crystal  symmetry  theory  result
trigonal CdZn5S2O4  P3m1, #156  LDA  unit cell volume 171.0 Å³; number of formula units Z 1
chalcopyrite LiInTe2  I-42d  PET-OMat-S+D3(BJ) (machine-learned potential)  unit-cell volume (Z = 4) 512.3 Å³
SrTlO6I  P312  PBEsol  unit-cell volume 137.5 Å³; number of atoms in the cell 9; volume per atom 15.28 Å³
TlInSe2  P63/mmc  r²SCAN+rVV10  cell volume V 213.0 Å³; number of formula units Z 2